Simulation summary

r2SCAN run on CaZn2(AsO4)2 (No. 2) finished: hole effective mass at 16° from [011] = 5.2 m_e, hole effective mass at 15° from [101] = 10 m_e, hole effective mass at 20° from [110] = 22 m_e
r2SCAN run on K3Tb2YO6 (No. 12) finished: hole effective mass along a = 1.7 m_e, mh* along b = 1.8 m_e, effective mass of holes along c* = 7.3 m_e
r²SCAN+rVV10 run on Na2Ag2CaBr6 (No. 12) finished: hole effective mass at 15° from [10−1] = 1.6 m_e, hole effective mass at 12° from [101] = 4.3 m_e, mh* along b = 4.8 m_e
r²SCAN+rVV10 run on K3Bi2ScSe6 (No. 12) finished: mh* along b = 0.44 m_e, hole effective mass along a = 0.51 m_e
r2SCAN run on Mg2TeO5 (No. 15) finished: mh* along b = 2.3 m_e, hole eff. mass (3° from c) = 3.0 m_e, hole effective mass at 3° from the normal to the bc plane = 37 m_e
r2SCAN run on V3SiS6 (No. 193) finished: hole effective mass in the ab plane = 1.6 m_e, m*h,∥c = 26 m_e
r2SCAN run on MnAl2H5 (No. 107) finished: hole effective mass in the ab plane = 1.5 m_e, m*h,∥c = 0.43 m_e
r²SCAN+rVV10 run on Tl2BiCuCl6 (I4mm) finished: hole effective mass in the ab plane = 0.54 m_e, m*h,∥c = 0.64 m_e
r²SCAN+U run on Li2FeGaO4 (No. 10) finished: mh* along b = 0.70 m_e
r²SCAN+rVV10 run on Cs3TbTm2Se6 (No. 12) finished: mh* along b = 0.54 m_e, hole effective mass along a = 0.54 m_e, effective mass of holes along c* = 4.1 m_e
r2SCAN run on CsUVO6 (No. 14) finished: mh* along b = 3.4 m_e, hole effective mass at 14° from [10−1] = 7.7 m_e, hole effective mass at 7° from [101] = 15 m_e
r2SCAN run on SrMg2Ti2O7 (No. 44) finished: m*h,∥c = 1.0 m_e, hole effective mass along a = 1.2 m_e
r2SCAN run on RbLi2F3 (I4/mmm) finished: hole effective mass in the ab plane = 1.6 m_e
r²SCAN+U+rVV10 run on CsYMnCl6 (No. 149) finished: hole effective mass in the ab plane = 10 m_e, m*h,∥c = 17 m_e
r²SCAN+rVV10 run on C16H10Br2F4N2 (No. 2) finished: effective mass of holes at 3° to the a-axis = 0.86 m_e, hole eff. mass (17° from c) = 9.3 m_e
r2SCAN run on Ra2GeF8 (No. 12) finished: effective mass of holes at 7° to the a-axis = 3.2 m_e, valence-band hole effective mass at an angle of 7° to the reciprocal axis c* = 12 m_e
r²SCAN+rVV10 run on Cs2CuCl3 (No. 15) finished: effective mass of holes in the [101] direction = 7.6 m_e, mh* along b = 24 m_e
r²SCAN+U run on Cr7TiO12 (P1) finished: effective mass of holes in the [110] direction = 3.4 m_e
r2SCAN run on Ba2Ce3O8 (No. 12) finished: mh* along b = 5.5 m_e, hole effective mass at 10° from [10−1] = 6.3 m_e, valence-band hole effective mass at an angle of 30° to the reciprocal axis c* = 10 m_e
r²SCAN+rVV10 run on BSe (No. 164) finished: hole effective mass in the ab plane = 1.5 m_e, m*h,∥c = 0.26 m_e
r²SCAN+rVV10 run on Ag2CdSiTe3Se (No. 8) finished: effective mass of holes at 9° to the a-axis = 0.26 m_e, mh* along b = 1.4 m_e, valence-band hole effective mass at an angle of 9° to the reciprocal axis c* = 1.6 m_e
r²SCAN+rVV10 run on KIn2Sn2Cl7 (Imm2) finished: hole effective mass along a = 0.26 m_e, m*h,∥c = 2.3 m_e